DFT results

According to r2SCAN with HSE06 band edges, N(Se) in orthorhombic Cu2HgSiSe2S2 (Fmm2, orthorhombic) (remark: further charges may be stable) has a trap level E_t − E_v (-/0) of 0.44 eV and a trap depth E_c − E_t (-/0) of 0.88 eV.

According to HSE06 hybrid DFT, the Mg(Ga)-Be(Ga) associate in β-Ga2O3 (C2/m, monoclinic) has a trap level E_t − E_v (-/0) of 1.44 eV, a trap depth E_c − E_t (-/0) of 2.75 eV, a trap level E_t − E_v (2-/-) of 1.62 eV and a trap depth E_c − E_t (2-/-) of 2.57 eV.

At the r2SCAN+rVV10 with HSE06 band edges level, Li on Hg's site in MgHgSe2 (P-4m2) shows a trap level E_t − E_v (-/+) of 0.22 eV and a trap depth E_c − E_t (-/+) of 1.29 eV.

According to r2SCAN+rVV10 with HSE06 band edges, V(Ca) in orthorhombic BaCaMgSbP (Cmc2_1, orthorhombic) (remark: further charges may be stable) has a trap level E_t − E_v (0/2+) of 0.13 eV, a trap depth E_c − E_t (0/2+) of 1.16 eV, a trap level E_t − E_v (2-/0) of 0.22 eV and a trap depth E_c − E_t (2-/0) of 1.07 eV.

According to DD-RSH-CAM, O(i) in α-Al2O3 (R-3c, rhombohedral) has a trap level E_t − E_v (0/+) of 2.44 eV, a trap depth E_c − E_t (0/+) of 7.62 eV, a trap level E_t − E_v (2-/0) of 5.68 eV and a trap depth E_c − E_t (2-/0) of 4.37 eV.

At the r2SCAN with HSE06 band edges level, F(O) in orthorhombic Mg5(BO3)3F (Pnma, orthorhombic) (Wyckoff 8d, x = 0.01, y = 0.14, z = 0.81) shows a trap level E_t − E_v (-/+) of 5.01 eV and a trap depth E_c − E_t (-/+) of 2.26 eV.

According to HSE06 hybrid DFT, Sr(Bi) in monoclinic Sr2Bi2O5 (P2_1/m, monoclinic) (Wyckoff 2e, x = 0.62, y = 0.25, z = 0.04) has a trap level E_t − E_v (+/2+) of 0.51 eV, a trap depth E_c − E_t (+/2+) of 2.71 eV, a trap level E_t − E_v (-/+) of 1.16 eV and a trap depth E_c − E_t (-/+) of 2.05 eV.

According to HSE06 hybrid DFT, S(N) in rhombohedral Ba2MgC6O6N6 (R-3, rhombohedral) has a trap level E_t − E_v (0/+) of 4.08 eV, a trap depth E_c − E_t (0/+) of 1.62 eV, a trap level E_t − E_v (-/0) of 4.98 eV and a trap depth E_c − E_t (-/0) of 0.72 eV.

According to r2SCAN with HSE06 band edges, Cu(Mg) in orthorhombic Cu2MgSiSe4 (Pmn2_1, orthorhombic) has a trap level E_t − E_v (-/0) of 0.12 eV and a trap depth E_c − E_t (-/0) of 1.98 eV.

According to DD-RSH-CAM, V(O) in orthorhombic Ba2InGaO5 (Imma, orthorhombic) (8g (0.25, 0.01, 0.25)) (remark: further charges may be stable) has a trap level E_t − E_v (+/2+) of 2.78 eV, a trap depth E_c − E_t (+/2+) of 1.34 eV, a trap level E_t − E_v (0/+) of 3.08 eV and a trap depth E_c − E_t (0/+) of 1.05 eV.

At the HSE06 hybrid DFT level, Ti(Ta) in monoclinic LaTaO4 shows a trap level E_t − E_v (+/2+) of 0.72 eV, a trap depth E_c − E_t (+/2+) of 4.31 eV, a trap level E_t − E_v (-/+) of 1.30 eV, a trap depth E_c − E_t (-/+) of 3.73 eV, a trap level E_t − E_v (2-/-) of 4.42 eV and a trap depth E_c − E_t (2-/-) of 0.61 eV.

According to DD-RSH-CAM, N(F) in cubic Sr2NF (Fd-3m, cubic) (remark: further charges may be stable) has a trap level E_t − E_v (-/0) of 1.36 eV, a trap depth E_c − E_t (-/0) of 1.93 eV, a trap level E_t − E_v (2-/-) of 2.01 eV and a trap depth E_c − E_t (2-/-) of 1.29 eV.